Calculated properties

formula & space group & expt. & theory & result \\
\hline
monoclinic ZnTa₂O₆ (zinc tantalate) & C2/m & - & PBEsol & shear modulus (Hill average) 46.64 GPa; Young's modulus (Hill average) 124.4 GPa; Poisson's ratio (Hill average) 0.333; longitudinal speed of sound in a polycrystal 4.845 km/s; transverse speed of sound in a polycrystal 2.423 km/s \\
orthorhombic Bi₂PbS₄ & Pnma & density 7.04 g/cm³ (galenobismutite) & HSE06 & theoretical least direct gap 1.76 eV; density 6.82 g/cm³; energy above competing phases 4 meV/atom \\
rhombohedral ScSr₄O₅ & R3̄m & - & r2SCAN & volume 17 Å³ per atom \\
tetragonal Rh₄Mn₃Ta & P4/mmm & - & r2SCAN & elastic constant (C11) 341 GPa; elastic constant (C12) 107 GPa; elastic constant (C13) 150 GPa; elastic constant (C33) 278 GPa; elastic constant (C44) 112 GPa; elastic constant (C66) 75.8 GPa \\
hexagonal Ti₄AuN₃ & P6₃/mmc & - & r2SCAN & interband ε2 (3 eV) 8.2; interband ε2 (5 eV) 7.9 \\
trigonal Sc₆O₅N & P3̄m1 & - & anisotropic Eliashberg theory in PBEsol & superconducting temperature by anisotropic Eliashberg theory 8.0 K \\
monoclinic Mg₂SnO₄ (magnesium orthostannate) & C2/m & - & HSE06 & theoretical smallest direct gap 4.566 eV; hole mass (harmonic mean over directions) 2.459 m_e; median energy of the optical transitions 11.44 eV \\
orthorhombic AgSc₃ & Imma & - & r2SCAN & magnetic moment 0.0 μB per atom \\
monoclinic TiZrSr₂O₆ & C2/m & - & SOGGA11 & formation energy -2.8 eV per atom \\
tetragonal Ir₆WTa & P4/mmm & - & LDA & density of states within about 0.2 eV of the Fermi level 0.418 states/eV per atom \\
hexagonal Ta₃C₂P & P6₃/mmc & - & r2SCAN & permittivity at 633 nm (ε1) -9.1; permittivity at 633 nm (ε2) 32 \\
Tl2UO2Cl4 & C2/m & - & r2SCAN with spin–orbit coupling & valence spin splitting 0.00 meV; valence spin splitting coefficient α 0.00 eV Å; conduction spin splitting 0.00 meV; conduction spin splitting coefficient α 0.00 eV Å \\